| Crystal | Space group | Case | Method | Electronic specific-heat coefficient γ [mJ/(mol K²)] | experiment |
|---|---|---|---|---|---|
| TiFe4In | F-43m | +0.8% biaxial strain in the (111) plane | PBEsol+DMFT | 63.30 | - |
| CV2 | P-3m1 | - | PBEsol+DMFT | 3.102 | VC0.5 (alloy, orthorhombic, Pbcn): Sommerfeld coefficient 2.27 mJ/(mol K²) |
| V1 W3 | P4/mmm, #123 | - | PBEsol+DMFT | 3.764 | - |
| Cr3Si-type Mo₃Sn | - | - | PBEsol+DMFT | 6.516 | - |
| ZrTiSe4 | P2/m | -3% uniaxial strain along [010] | PBEsol+DMFT | 1.584 | - |
| Al2 Cu1 Pt2 Ru1 | P-4m2, #115 | - | PBEsol+DMFT | 9.606 | - |
| Hf1 Te6 Ti1 Zr1 | R3, #146 | - | PBEsol+DMFT | 7.731 | - |
| Co1 Cu1 Sn1 Te4 | Imma, #74 | - | PBEsol+DMFT | 8.680 | - |
| Fe1 Rh2 Ti1 | C2/m, #12 | - | PBEsol+DMFT | 38.972 | - |
| Ir1 O4 Ru1 | P2₁/c, #14 | (1,1) superlattice | PBEsol+DMFT | 13.902 | - |
| Ca1 Ni1 Sn1 | P4/nmm, #129 | - | PBEsol+DMFT | 6.495 | - |
| Co2 In1 Y1 | Pmma, #51 | - | PBEsol+DMFT | 56.36 | - |